{"formula": "PtSe", "sg": "P42/m", "case": "face: (0 0 1)", "xc": "a learned potential, on slabs that it relaxed and DFT didn't", "area-weighted surface energy of the Wulff shape (MLIP-relaxed slabs, no DFT relaxation) [J m⁻²]": 1.31, "area fraction of the dominant facet family in the Wulff shape (MLIP-relaxed slabs, no DFT relaxation) [%]": 22, "equilibrium crystal shape (ECS) flatness (slabs relaxed by ML potential, not DFT)": 1, "elongation of the Wulff polyhedron based on surface slabs relaxed by a machine-learned force field instead of DFT": 1.01, "ECS sphericity from MLFF-relaxed slabs without DFT relaxation": 0.97, "proportion of the equilibrium habit covered by {001} faces, based on MLP-relaxed slabs without DFT re-relaxation [%]": 2}
{"formula": "Ca2HoSbO6", "sg": "R3", "xc": "DFT (r2SCAN)", "density of states effective mass for electrons [m_0]": 0.47, "conduction-band effective DOS at 300 K [per cm³]": 8e+18, "energy of the next conduction band above the lowest one [eV]": 1.90}